Simulation summary

At the r2SCAN+rVV10 level, Y$_6$Te$_3$SeS$_2$ [No. 12] shows an occupied Se 4p band centre relative to E$_F$ of -5.34 eV, an electron occupation of the 3p subshell per sulfur atom of 4.5 and an occupied S 3p band centre relative to E$_F$ of -5.74 eV. At the r2SCAN+rVV10 level, La$_6$Sb$_2$AsSe$_3$ [No. 12] shows an occupied Sb 5p band centre relative to E$_F$ of -2.36 eV, an electron occupation of the 4s subshell per arsenic atom of 1.5, an occupied As 4s band centre relative to E$_F$ of -10.58 eV, an electron occupation of the 4p subshell per arsenic atom of 3.8, an occupied As 4p band centre relative to E$_F$ of -2.61 eV and an electron occupation of the 4p subshell per selenium atom of 4.5. According to r2SCAN+rVV10, La$_6$GeS$_5$ [No. 12] has an occupied Ge 4p band centre relative to E$_F$ of -1.61 eV, an electron occupation of the 3p subshell per sulfur atom of 4.5 and an occupied S 3p band centre relative to E$_F$ of -4.50 eV. At the r2SCAN+rVV10 level, SnAlS$_2$ [No. 156] shows an occupied S 3p band centre relative to E$_F$ of -2.78 eV. According to r2SCAN, CoMoY$_2$Si$_2$C [No. 8] has an occupied Si 3p band centre relative to E$_F$ of -3.25 eV, an electron occupation of the 2p subshell per carbon atom of 3.2 and an occupied C 2p band centre relative to E$_F$ of -3.88 eV. At the r2SCAN+rVV10 level, Tl$_3$AsPo$_3$ [No. 160] shows an occupied As 4p band centre relative to E$_F$ of -3.53 eV, an electron occupation of the 6p subshell per polonium atom of 4.1 and an occupied Po 6p band centre relative to E$_F$ of -2.27 eV. At the r2SCAN+rVV10 level, ordered SnTe$_{0.8}$S$_{0.2}$ [No. 139] shows an occupied Te 5p band centre relative to E$_F$ of -3.30 eV, an electron occupation of the 3p subshell per sulfur atom of 4.6 and an occupied S 3p band centre relative to E$_F$ of -3.56 eV. According to r2SCAN+rVV10, ZrCuCsTeS$_2$ [No. 63] has an occupied Te 5s band centre relative to E$_F$ of -11.98 eV, an electron occupation of the 5p subshell per tellurium atom of 4.7, an occupied Te 5p band centre relative to E$_F$ of -3.37 eV, an electron occupation of the 3p subshell per sulfur atom of 4.8 and an occupied S 3p band centre relative to E$_F$ of -4.07 eV. According to r2SCAN+rVV10, Pb$_3$Rb$_5$Br$_{12}$ [No. 189] has an occupied Br 4p band centre relative to E$_F$ of -1.45 eV. At the r2SCAN level, Ni2GaSe2S [Cc] shows an occupied Se 4p band centre relative to E$_F$ of -4.23 eV, an electron occupation of the 3p subshell per sulfur atom of 4.8 and an occupied S 3p band centre relative to E$_F$ of -4.83 eV. According to r2SCAN+rVV10, BiLa$_6$As$_2$S$_3$ [No. 12] has an occupied S 3p band centre relative to E$_F$ of -4.48 eV. At the r2SCAN level, AgSnGeS4 [Imma] shows an occupied Ge 4s band centre relative to E$_F$ of -7.82 eV, an electron occupation of the 4p subshell per germanium atom of 2.0, an electron occupation of the 3p subshell per sulfur atom of 4.6 and an occupied S 3p band centre relative to E$_F$ of -3.79 eV. According to r2SCAN, CaBe2Ge2-type Ni₂NdAs₂ has an occupied As 4p band centre relative to E$_F$ of -4.33 eV. At the r2SCAN+rVV10 level, HgInCl [I4/mmm] shows an occupied Cl 3p band centre relative to E$_F$ of -4.67 eV. According to r2SCAN+rVV10, La$_6$SbAs$_3$P$_2$ [No. 12] has an occupied P 3p band centre relative to E$_F$ of -1.68 eV. At the r2SCAN+rVV10 level, Ag3SnSe2S2 [C2] shows an occupied Se 4p band centre relative to E$_F$ of -2.69 eV, an electron occupation of the 3p subshell per sulfur atom of 4.8 and an occupied S 3p band centre relative to E$_F$ of -3.11 eV. At the r2SCAN+rVV10 level, Sn$_3$Te$_2$S [No. 71] shows an occupied Te 5p band centre relative to E$_F$ of -3.36 eV, an electron occupation of the 3p subshell per sulfur atom of 4.6 and an occupied S 3p band centre relative to E$_F$ of -3.74 eV. According to r2SCAN+rVV10, SnGaZnSb$_3$ [No. 44] has an occupied Sn 5s band centre relative to E$_F$ of -8.35 eV, an electron occupation of the 5p subshell per tin atom of 2.4, an electron occupation of the 5s subshell per antimony atom of 1.6, an occupied Sb 5s band centre relative to E$_F$ of -9.69 eV, an electron occupation of the 5p subshell per antimony atom of 3.6 and an occupied Sb 5p band centre relative to E$_F$ of -2.99 eV. At the r2SCAN+rVV10 level, Np$_3$Rb$_4$S$_{10}$ [No. 139] shows an occupied S 3p band centre relative to E$_F$ of -2.12 eV.